Calculated properties

Tl4PbBi3 (space group P4/mmm, no. 123) | DFT (r2SCAN) | volume of the conventional unit cell (Z = 1) 251.4 Å³
perovskite potassium magnesium fluoride | PET-OMat-S (machine-learned potential) | volume of the conventional unit cell (Z = 1) 66.56 Å³ | volume per atom 13.31 Å³
BaBi2 (space group Cmcm) | DFT (r2SCAN) | volume of the conventional unit cell 454.0 Å³ | number of atoms in the cell 12
ordered W0.75Mo0.25C (space group Cmm2, no. 35) | revTPSS | volume of the conventional unit cell (16 atoms) 164.8 Å³ | volume per atom 10.30 Å³
zirconium disilicide (space group Cmcm, no. 63) | DFT (r2SCAN) | volume of the conventional unit cell 201.0 Å³ | number of atoms in the cell 12
tetragonal lead titanate (space group P4mm, no. 99) | MACE-MPA-0+D3(BJ) (machine-learned potential) | volume of the conventional unit cell 64.81 Å³ | number of formula units Z 1
Cs17Pr18CuS36 (space group Amm2, no. 38) | HSEsol | volume of the conventional unit cell (Z = 2) 4421 Å³
Zn5SeTe4 (space group Imm2) | DFT (PBEsol) | volume of the conventional unit cell (20 atoms) 535.4 Å³
CdAlPS (space group R3m) | DFT (PBEsol) | volume of the conventional unit cell (hexagonal axes) 265.9 Å³ | number of formula units Z 3
Nd2NiO4 (space group I4/mmm) | r2SCAN+U | volume of the conventional unit cell 180.6 Å³ | number of formula units Z 2 | volume per atom 12.90 Å³
ordered Rb0.6Na0.2Li0.2I (space group Imm2, no. 44) | r2SCAN+D3(BJ)-ATM | volume of the conventional unit cell (20 atoms) 786.2 Å³
LiZrPdAl (space group F-43m, no. 216) | PET-OMat-S (machine-learned potential) | volume of the conventional unit cell (Z = 4) 257.9 Å³ | volume per atom 16.12 Å³
Na2HF (space group P4/mmm, no. 123) | rev-vdW-DF2 | volume of the conventional unit cell (Z = 1) 51.46 Å³
VCo3 (space group I4/mmm, no. 139) | DFT (r2SCAN) (remark: doubtful) | volume of the conventional unit cell 89.17 Å³ | number of atoms in the cell 8
cesium hydride (space group P63/mmc, no. 194) | PET-OMAD-S+D3(BJ) (machine-learned potential) | volume of the conventional unit cell (Z = 2) 108.3 Å³
NiPt3 (space group P-6m2) | DFT (r2SCAN) | volume of the conventional unit cell (4 atoms) 57.84 Å³
ZnCdSe2 (space group Cmmm, no. 65) | r2SCAN0 | volume of the conventional unit cell 428.9 Å³ | number of formula units Z 4 | volume per atom 26.80 Å³
Ga7P3As3Sb (space group Imm2, no. 44) | DFT (PBEsol) | volume of the conventional unit cell (28 atoms) 624.0 Å³
Ra2YAsO6 (space group Fm-3m, no. 225) | DFT (PBEsol) | volume of the conventional unit cell (Z = 4) 563.2 Å³ | volume per atom 14.08 Å³
GeSi7 (space group P-43m) | SevenNet-0 (machine-learned potential) | volume of the conventional unit cell 166.0 Å³ | number of formula units Z 1 | volume per atom 20.75 Å³
ZnN (space group F-43m) | optB88-vdW | volume of the conventional unit cell 96.64 Å³ | number of atoms in the cell 8 | volume per atom 12.08 Å³
ordered Ga0.75Al0.25As0.25Sb0.5P0.25 (space group Pm, no. 6) | DFT (PBEsol) | volume of the conventional unit cell 198.2 Å³ | number of atoms in the cell 8
Sc2HfTe4 (space group Cmmm) | DFT (r2SCAN) | volume of the conventional unit cell 393.4 Å³ | number of atoms in the cell 14
RbLuMnS3 (space group Cmcm) | r2SCAN+rVV10 | volume of the conventional unit cell (24 atoms) 595.0 Å³
La8IrAg2 (space group C2/m, no. 12) | DFT (r2SCAN) | volume of the conventional unit cell (22 atoms) 699.8 Å³
MgV2O4 (space group Imma) | PET-OMat-S (machine-learned potential) | volume of the conventional unit cell 312.5 Å³ | number of formula units Z 4
A-site-ordered perovskite YCu3Mn4O12 | DFT (r2SCAN) | volume of the conventional unit cell 378.4 Å³ | number of atoms in the cell 40 | volume per atom 9.460 Å³
L12 TiIr3 (space group Pm-3m) | DFT (r2SCAN) | volume of the conventional unit cell 57.40 Å³ | number of atoms in the cell 4 | volume per atom 14.35 Å³
TaZn3 (space group P-6m2, no. 187) | MACE-MPA-0 (machine-learned potential) | volume of the conventional unit cell 63.04 Å³ | number of formula units Z 1 | volume per atom 15.76 Å³
Li2HgPdBr6 (space group P1) | r2SCAN+rVV10 | volume of the conventional unit cell (10 atoms) 261.2 Å³
HfIr2B2 (space group I4/mmm, no. 139) | DFT (r2SCAN) | volume of the conventional unit cell 123.1 Å³ | number of formula units Z 2
Fe3Ni8 (space group C2/m) | DFT (r2SCAN) | volume of the conventional unit cell (22 atoms) 238.7 Å³